{"compound": "Rh₃Mg₂O₈", "space_group": "C2/m, no. 12", "method": "r2SCAN", "root-mean-square displacement of Mg along one axis at 298 K [Å]": 0.082, "root-mean-square displacement of Rh along one axis at 298 K [Å]": 0.064, "root-mean-square displacement of O along one axis at 298 K [Å]": 0.080}
{"compound": "monoclinic PrSc₃B₄O₁₂", "method": "r2SCAN", "root-mean-square displacement of Pr along one axis at 298 K [Å]": 0.083, "root-mean-square displacement of Sc along one axis at 298 K [Å]": 0.070, "root-mean-square displacement of B along one axis at 298 K [Å]": 0.075, "root-mean-square displacement of O along one axis at 298 K [Å]": 0.094}
{"compound": "enargite-type Cu₃PSe₄", "method": "r2SCAN", "root-mean-square displacement of Cu along one axis at 298 K [Å]": 0.127, "root-mean-square displacement of P along one axis at 298 K [Å]": 0.087, "root-mean-square displacement of Se along one axis at 298 K [Å]": 0.098}
{"compound": "BiGaNi₂Zr₂", "space_group": "I-42d, no. 122", "method": "r2SCAN", "root-mean-square displacement of Zr along one axis at 298 K [Å]": 0.066, "root-mean-square displacement of Ni along one axis at 298 K [Å]": 0.070, "root-mean-square displacement of Ga along one axis at 298 K [Å]": 0.074, "root-mean-square displacement of Bi along one axis at 298 K [Å]": 0.064}
{"compound": "GaNaSi₂O₆", "space_group": "C2/c, no. 15", "method": "r2SCAN", "root-mean-square displacement of Na along one axis at 298 K [Å]": 0.107, "root-mean-square displacement of Ga along one axis at 298 K [Å]": 0.063, "root-mean-square displacement of Si along one axis at 298 K [Å]": 0.060, "root-mean-square displacement of O along one axis at 298 K [Å]": 0.077}
{"compound": "Sc2GeTe4", "space_group": "C2/m", "method": "r²SCAN+rVV10", "root-mean-square displacement of Sc along one axis at 298 K [Å]": 0.110, "root-mean-square displacement of Ge along one axis at 298 K [Å]": 0.143, "root-mean-square displacement of Te along one axis at 298 K [Å]": 0.102}
{"compound": "La2SiO5", "space_group": "C2/c", "method": "r2SCAN", "root-mean-square displacement of La along one axis at 298 K [Å]": 0.087, "root-mean-square displacement of Si along one axis at 298 K [Å]": 0.081, "root-mean-square displacement of O along one axis at 298 K [Å]": 0.113}
{"compound": "hexagonal Li3P", "space_group": "P63/mmc", "method": "r2SCAN", "root-mean-square displacement of Li along one axis at 298 K [Å]": 0.141, "root-mean-square displacement of P along one axis at 298 K [Å]": 0.090}
{"compound": "AgP₂", "space_group": "P2₁/c, no. 14", "method": "r2SCAN", "root-mean-square displacement of Ag along one axis at 298 K [Å]": 0.128, "root-mean-square displacement of P along one axis at 298 K [Å]": 0.088}
{"compound": "GaMg₂AgS₄", "space_group": "I-42m, no. 121", "method": "r2SCAN", "root-mean-square displacement of Ag along one axis at 298 K [Å]": 0.157, "root-mean-square displacement of Mg along one axis at 298 K [Å]": 0.114, "root-mean-square displacement of Ga along one axis at 298 K [Å]": 0.100, "root-mean-square displacement of S along one axis at 298 K [Å]": 0.107}
{"compound": "RuSr₃O₆", "space_group": "R-3, no. 148", "method": "r2SCAN", "root-mean-square displacement of Sr along one axis at 298 K [Å]": 0.087, "root-mean-square displacement of Ru along one axis at 298 K [Å]": 0.070, "root-mean-square displacement of O along one axis at 298 K [Å]": 0.095}
{"compound": "TiMg₂SiN₄", "space_group": "Pmn2₁, no. 31", "method": "r2SCAN", "root-mean-square displacement of Mg along one axis at 298 K [Å]": 0.072, "root-mean-square displacement of Ti along one axis at 298 K [Å]": 0.059, "root-mean-square displacement of Si along one axis at 298 K [Å]": 0.058, "root-mean-square displacement of N along one axis at 298 K [Å]": 0.068}
{"compound": "K₃GeO₃NH₂", "space_group": "P-1, no. 2", "method": "r2SCAN", "root-mean-square displacement of K along one axis at 298 K [Å]": 0.135, "root-mean-square displacement of Ge along one axis at 298 K [Å]": 0.100, "root-mean-square displacement of O along one axis at 298 K [Å]": 0.130, "root-mean-square displacement of N along one axis at 298 K [Å]": 0.134, "root-mean-square displacement of H along one axis at 298 K [Å]": 0.175}
{"compound": "MnOF", "space_group": "C2/m, no. 12", "method": "r²SCAN+U", "root-mean-square displacement of Mn along one axis at 298 K [Å]": 0.070, "root-mean-square displacement of O along one axis at 298 K [Å]": 0.086, "root-mean-square displacement of F along one axis at 298 K [Å]": 0.096}
{"compound": "BiCa₂Sr₂SbO", "space_group": "I4mm, no. 107", "method": "r²SCAN+rVV10", "root-mean-square displacement of Sr along one axis at 298 K [Å]": 0.102, "root-mean-square displacement of Ca along one axis at 298 K [Å]": 0.092, "root-mean-square displacement of Bi along one axis at 298 K [Å]": 0.090, "root-mean-square displacement of Sb along one axis at 298 K [Å]": 0.089, "root-mean-square displacement of O along one axis at 298 K [Å]": 0.104}
{"compound": "Cd₂As₃I", "space_group": "C2/c, no. 15", "method": "r²SCAN+rVV10", "root-mean-square displacement of Cd along one axis at 298 K [Å]": 0.136, "root-mean-square displacement of As along one axis at 298 K [Å]": 0.102, "root-mean-square displacement of I along one axis at 298 K [Å]": 0.141}
{"compound": "SnBeAg₂Te₄", "space_group": "I-42m, no. 121", "method": "r²SCAN+rVV10", "root-mean-square displacement of Ag along one axis at 298 K [Å]": 0.173, "root-mean-square displacement of Be along one axis at 298 K [Å]": 0.129, "root-mean-square displacement of Sn along one axis at 298 K [Å]": 0.117, "root-mean-square displacement of Te along one axis at 298 K [Å]": 0.127}
{"compound": "BaPb2(CO3)2F2", "space_group": "R-3m", "method": "r²SCAN+rVV10", "root-mean-square displacement of Ba along one axis at 298 K [Å]": 0.123, "root-mean-square displacement of Pb along one axis at 298 K [Å]": 0.097, "root-mean-square displacement of C along one axis at 298 K [Å]": 0.094, "root-mean-square displacement of O along one axis at 298 K [Å]": 0.113, "root-mean-square displacement of F along one axis at 298 K [Å]": 0.150}
{"compound": "AuSr₂N", "space_group": "Cmcm, no. 63", "method": "r2SCAN", "root-mean-square displacement of Sr along one axis at 298 K [Å]": 0.097, "root-mean-square displacement of Au along one axis at 298 K [Å]": 0.150, "root-mean-square displacement of N along one axis at 298 K [Å]": 0.102}
{"compound": "Ga₃CuAs₂Se₂", "space_group": "P-4m2, no. 115", "method": "r2SCAN", "root-mean-square displacement of Cu along one axis at 298 K [Å]": 0.125, "root-mean-square displacement of Ga along one axis at 298 K [Å]": 0.093, "root-mean-square displacement of As along one axis at 298 K [Å]": 0.085, "root-mean-square displacement of Se along one axis at 298 K [Å]": 0.091}
{"compound": "Cu₆Y₂Ba₄O₁₃", "space_group": "Pmmm, no. 47", "method": "r2SCAN", "root-mean-square displacement of Ba along one axis at 298 K [Å]": 0.082, "root-mean-square displacement of Y along one axis at 298 K [Å]": 0.070, "root-mean-square displacement of Cu along one axis at 298 K [Å]": 0.079, "root-mean-square displacement of O along one axis at 298 K [Å]": 0.094}
{"compound": "Pd₃Ti₂", "space_group": "Cmcm, no. 63", "method": "r2SCAN", "root-mean-square displacement of Ti along one axis at 298 K [Å]": 0.079, "root-mean-square displacement of Pd along one axis at 298 K [Å]": 0.090}
{"compound": "RhSbSe₄", "space_group": "C2/m, no. 12", "method": "r²SCAN+rVV10", "root-mean-square displacement of Rh along one axis at 298 K [Å]": 0.074, "root-mean-square displacement of Sb along one axis at 298 K [Å]": 0.087, "root-mean-square displacement of Se along one axis at 298 K [Å]": 0.088}
{"compound": "Fe₂MgSr₄O₆S₂", "space_group": "P-4m2, no. 115", "method": "r2SCAN", "root-mean-square displacement of Sr along one axis at 298 K [Å]": 0.080, "root-mean-square displacement of Mg along one axis at 298 K [Å]": 0.093, "root-mean-square displacement of Fe along one axis at 298 K [Å]": 0.067, "root-mean-square displacement of O along one axis at 298 K [Å]": 0.089, "root-mean-square displacement of S along one axis at 298 K [Å]": 0.092}
{"compound": "Ba₂SeS", "space_group": "R-3m, no. 166", "method": "r²SCAN+rVV10", "root-mean-square displacement of Ba along one axis at 298 K [Å]": 0.101, "root-mean-square displacement of Se along one axis at 298 K [Å]": 0.105, "root-mean-square displacement of S along one axis at 298 K [Å]": 0.107}
{"compound": "MnInCr4Se8", "space_group": "F-43m", "method": "r2SCAN", "root-mean-square displacement of Mn along one axis at 298 K [Å]": 0.103, "root-mean-square displacement of In along one axis at 298 K [Å]": 0.099, "root-mean-square displacement of Cr along one axis at 298 K [Å]": 0.092, "root-mean-square displacement of Se along one axis at 298 K [Å]": 0.095}
{"compound": "Fe₅Sr₄BaO₁₅", "space_group": "P4/mmm, no. 123", "method": "r²SCAN+U", "root-mean-square displacement of Ba along one axis at 298 K [Å]": 0.064, "root-mean-square displacement of Sr along one axis at 298 K [Å]": 0.076, "root-mean-square displacement of Fe along one axis at 298 K [Å]": 0.057, "root-mean-square displacement of O along one axis at 298 K [Å]": 0.089}
{"compound": "SnMgP₂", "space_group": "I-42d, no. 122", "method": "r2SCAN", "root-mean-square displacement of Mg along one axis at 298 K [Å]": 0.111, "root-mean-square displacement of Sn along one axis at 298 K [Å]": 0.095, "root-mean-square displacement of P along one axis at 298 K [Å]": 0.098}
{"compound": "RhYF₆", "space_group": "R-3, no. 148", "method": "r2SCAN", "root-mean-square displacement of Y along one axis at 298 K [Å]": 0.096, "root-mean-square displacement of Rh along one axis at 298 K [Å]": 0.084, "root-mean-square displacement of F along one axis at 298 K [Å]": 0.131}
{"compound": "BaSrRhO3", "space_group": "C2/m", "method": "r2SCAN", "root-mean-square displacement of Ba along one axis at 298 K [Å]": 0.081, "root-mean-square displacement of Sr along one axis at 298 K [Å]": 0.079, "root-mean-square displacement of Rh along one axis at 298 K [Å]": 0.066, "root-mean-square displacement of O along one axis at 298 K [Å]": 0.090}
{"compound": "Al₄Y₂Sr₆O₁₅", "space_group": "C2, no. 5", "method": "r2SCAN", "root-mean-square displacement of Sr along one axis at 298 K [Å]": 0.097, "root-mean-square displacement of Y along one axis at 298 K [Å]": 0.067, "root-mean-square displacement of Al along one axis at 298 K [Å]": 0.067, "root-mean-square displacement of O along one axis at 298 K [Å]": 0.105}
{"compound": "PdBa₆S₅", "space_group": "C2/m, no. 12", "method": "r²SCAN+rVV10", "root-mean-square displacement of Ba along one axis at 298 K [Å]": 0.104, "root-mean-square displacement of Pd along one axis at 298 K [Å]": 0.134, "root-mean-square displacement of S along one axis at 298 K [Å]": 0.108}